Computed values

[HSE06] Al5AgSe8 [P-42m, tetragonal], (100) slab, outermost layer half a layer of AgAl2, subsurface 2 Se, from the bulk band edges: surface ionization energy = 6.4 eV
[r2SCAN+rVV10] Fd-3m Si(110) on F-43m BeTe(110): VBO (Si relative to BeTe) = 0.20 eV
[r2SCAN] ZnZr3N [Pm-3m, cubic]: number of 4d electrons per zirconium atom in filled states = 3.0, centroid of the occupied Zr 4d PDOS (E_F = 0) = -2.21 eV, number of 3d electrons per zinc atom in filled states = 9.9, centroid of the occupied Zn 3d PDOS (E_F = 0) = -7.08 eV, number of 2p electrons per nitrogen atom in filled states = 4.1, centroid of the occupied N 2p PDOS (E_F = 0) = -5.30 eV
[r2SCAN+rVV10] I-42d CuAlTe2(001) covered by F-43m AlSb(100), coincidence cell 4 (remark: not checked against measurements): VBO (AlSb relative to CuAlTe2) = -0.31 eV, CBO (AlSb relative to CuAlTe2) = -0.61 eV
[r2SCAN + spin-orbit coupling] zinc hexafluorotitanate [Fm-3m, cubic]: VB spin splitting = 0.00 meV, valence-band spin-splitting strength α_v = 0.00 eV Å, spin splitting Δ_CB = 0.00 meV, spin-splitting coefficient α_CB = 0.00 eV Å
[r2SCAN] Al2RuNi [P4/mmm, tetragonal]: real part of the relative permittivity at 633 nm = -0.43, ε_2 at 633 nm = 23
[r2SCAN+rVV10] SnSr4I4 [C2/m, monoclinic]: m_h* along b = 0.25 m_0, effective hole mass along a direction tilted 13° from the normal to the b–c plane = 7.3 m_0, effective hole mass along a direction tilted 13° from the c axis = 11 m_0
[r2SCAN+rVV10] PaPbTl2Cl8 [Pmmm, orthorhombic]: distance to the convex hull = 62 meV/atom, E_coh per atom = 3.78 eV atom⁻¹, mass density = 5.35 g/cm³, formation enthalpy with spin-orbit coupling = -1.627 eV atom⁻¹
[LDA] ZrIrSb [F-43m]: hole effective mass m_h* harmonically averaged over directions = 0.367 m_0, G_Hill = 77.27 GPa, Hill Young's modulus E_H = 201.8 GPa, elastic constant C11 = 269.9 GPa, elastic constant C12 = 125.2 GPa
[r2SCAN] Ir3PdGe2 [P-6m2, hexagonal]: mass density = 15.84 g/cm³, mean nearest-neighbor separation = 2.559 Å, unit-cell edge length a = 4.248 Å, unit-cell parameter c = 5.558 Å, average Pd-site bond length (3 nearest neighbors) = 2.453 Å
[r2SCAN] Ba2AlAmO5 [P21]: absolute local spin moment on Am including SOC = 5.09 μ_B, net μ_spin (SOC) = 5.85 μB per formula unit
[r2SCAN] NiAu2Ba [R-3m, rhombohedral]: intrinsic resistivity at 300 K = 17 uOhm cm
[r2SCAN] Ba3Ca [P4/mmm]: mass density = 3.13 g/cm³
[r2SCAN] ZrHfCa2O6 [P2_1/c, monoclinic], at 300 K: single-grain lattice thermal conductivity κ_l (a axis, 100 nm grain) = 3.2 W/(m K), b-axis lattice thermal conductivity of a single 100 nm grain = 2.9 W/(m K), lattice thermal conductivity κ_L of an individual 100 nm crystallite along the c axis = 3.5 W/(m K)
[r2SCAN] AlGa2Zn6 [C2/m, monoclinic]: shortest Zn–Zn bond length = 2.50 Å, distance between the nearest zinc and aluminum atoms = 2.62 Å, distance between the nearest zinc and gallium atoms = 2.69 Å
[r2SCAN] SnNb2Ta [Cmcm, orthorhombic]: mass density = 10.78 g/cm³, E_compound − E_competing phases = 37 meV/atom, E_coh per atom = 6.17 eV atom⁻¹, total density of states (TDOS) at E_F = 0.64 per eV per atom